rSCAN predicts that tetragonal W<sub>8</sub>Pt (space group I4/mmm) has a density of states within about 0.2 eV of the Fermi level of 0.754 states/eV per atom.